DFT results

Q: What does PBEsol give for HfZrRu$_2$Co$_8$ in P$\bar{4}$m2?
A: The volume of the unit cell (12 atoms) is 148.4 Å³.

Task: estimate the HSE06 result for BaAgCuBi2 in P4/nmm.
Answer: volume of the unit cell 274.6 Å³ and number of formula units Z 2

Task: estimate the PBEsol result for ZnGaPS in R3m.
Answer: volume of the unit cell (hexagonal axes) 236.7 Å³ and number of formula units Z 3

Task: estimate the r2SCAN+D3 result for Pr$_3$Ga$_3$Ge$_2$O$_{10}$S$_3$ in P$\bar{6}$2c.
Answer: conventional cell volume (Z = 2) 648.1 Å³

Q: What does r2SCAN+U give for CrTiNbO6 in P42nm?
A: The volume of the unit cell (Z = 2) is 193.1 Å³.

Q: What does r²SCAN give for YPS in P2$_1$/m?
A: The unit-cell volume is 240.2 Å³ and the number of formula units Z is 4.

Task: estimate the rigid-ion Morse (force field) result for anatase TiO$_2$ in I4$_1$/amd.
Answer: unit-cell volume 137.0 Å³ and number of atoms in the cell 12

Q: What does HSE06 give for Y$_2$ZnIn in Amm2?
A: The unit cell volume (Z = 2) is 207.0 Å³.

Task: estimate the SevenNet-l3i5 (machine-learned potential) result for MgCd2O3 in Cm.
Answer: unit cell volume 369.4 Å³ and number of formula units Z 4

Q: What does r2SCAN+rVV10 give for Pr$_2$CoSn$_4$ in Amm2?
A: The volume of the unit cell is 352.2 Å³ and the number of atoms in the cell is 14.

Q: What does r²SCAN give for Cu$_2$HgBrCl$_2$I in P1?
A: The cell volume V is 192.2 Å³ and the number of atoms in the cell is 7.

Q: What does MACE-MPA-0 (machine-learned potential) give for Ti7C2N5 in C2/m?
A: The volume of the unit cell is 272.4 Å³ and the number of formula units Z is 2.

Q: What does r2SCAN+U give for K3MnO3 in P21/c?
A: The unit cell volume is 506.0 Å³ and the number of atoms in the cell is 28.

Q: What does PBE+D3 give for infinite-layer LaNiO$_2$?
A: The volume of the conventional unit cell is 51.84 Å³, the number of formula units Z is 1 and the volume per atom is 12.96 Å³.

Task: estimate the SCAN result for Mg$_2$Sc$_2$O$_5$ in P6$_3$/mmc.
Answer: volume of the conventional unit cell 218.9 Å³ and number of atoms in the cell 18

Q: What does PBEsol give for Zr$_4$Nb$_2$C$_3$N$_3$ in P$\bar{3}$m1?
A: The unit cell volume (12 atoms) is 140.9 Å³.